With HSE06 with r²SCAN's spin-orbit shift, we obtain for a GeS/GaSe van der Waals heterostructure a calculated bandgap of GaSe of 2.98 eV and a calculated bandgap of GeS of 2.38 eV.
Calculations on OsF7 (P-1) with r²SCAN+rVV10 yield a net spin moment of 0.00 μB per atom.
Calculations on a (11-20)-oriented film of ZrCaP2 (film thickness ~9 Å, plane indexed on the ordered lattice) with BEEF-vdW (remark: doubtful: so small a gap may close between the k-points) yield a calculated band gap of 0.01 eV.
With DFT (r2SCAN), we obtain for hexagonal Pd3Mg2La3 (No. 193) a density of states at the Fermi energy of 0.76 per eV per atom.
With r²SCAN+rVV10, we obtain for monoclinic Ba2I3Br (No. 12) (300 K) a heat-carrier mean free path (median) of 28 nm, a median velocity of the phonons responsible for heat conduction of 1.1 km/s and a median τ of heat-carrying phonons of 21 ps.
With DFT (r2SCAN), we obtain for orthorhombic Cu4MnHoP3 (No. 62) a mean atoms-in-molecules (AIM) charge on Ho of 1.70 e, a mean atoms-in-molecules (AIM) charge on Mn of 1.00 e, a mean atoms-in-molecules (AIM) charge on Cu of 0.18 e and a mean atoms-in-molecules (AIM) charge on P of -1.14 e.
With r²SCAN+D3(BJ), we obtain for monoclinic VNb3B4 (No. 7) (remark: doubtful: it includes the strain energy of another functional's geometry) a mixing energy relative to VB and NbB in the I41/amd structure of 48.84 meV atom⁻¹.
Calculations on monoclinic MgGeO3 (11-1) covered by trigonal PtSe2 (0001) with r²SCAN+rVV10 (remark: this method failed a lab check: work of separation) yield a work of interfacial separation of 0.31 J m⁻².